Computed values

* FrAu2CuSe2 (space group C2/m), uniaxial strain ε = -1% along [010]: PBEsol calculated smallest direct gap 1.302 eV
* SrMgTiPt2 (space group I-4m2): r2SCAN magnitude of the Mg quadrupole coupling constant 5.64 MHz, highest pure quadrupole resonance frequency of magnesium 1.69 MHz, Vzz at the Ti nucleus 1.34 ×10²¹ V/m², Ti quadrupolar asymmetry parameter ηQ 0.00, magnitude of the Ti quadrupole coupling constant 7.97 MHz, highest pure quadrupole resonance frequency of titanium 1.71 MHz
* Sr3LaFe2O8 (space group Amm2): r2SCAN+U shifted to the HSE06 gap calculated optical absorption onset relative to Eg 0.18 eV, direct absorption onset at α = 10 μm⁻¹ 1.23 eV, ideal solar cell efficiency η (thickness L = 0.5 μm, direct absorption) 26.3 %
* CuRh2Al4 (space group Cmmm): HSE06 electronic density of states near the Fermi level (within about 0.2 eV) 0.288 states/eV per atom